compound & theory & remark & ε$_∞$ & ε$_{static}$ \\
\hline
amorphous Sn60Mg24Ge16 oxide & r2SCAN+rVV10 & a learned potential made the glass & 3.84 & 13.1 \\
non-crystalline 63.3In$_2$O$_3$·13SnO$_2$·23.7ZnO & r2SCAN+rVV10 & a learned potential made the glass & 4.57 & 17.1 \\